First-principles data

Crystal  Space group  Theory  Result
orthorhombic AgAlCdTe₃  C222₁, orthorhombic  r²SCAN  unit-cell volume 770.9 Å³; number of atoms in the cell 24
orthorhombic AgK₂S₄Ta  Fddd, orthorhombic  r2SCAN+rVV10  unit cell volume 1728 Å³; number of atoms in the cell 64; volume per atom 27.00 Å³
monoclinic Ba₂O₃Pb  P2₁/c, monoclinic  r²SCAN  conventional cell volume 505.0 Å³; number of atoms in the cell 24
cubic Al₃HfRu  Pm3̄m, cubic  r²SCAN  volume of the unit cell (Z = 3) 241.2 Å³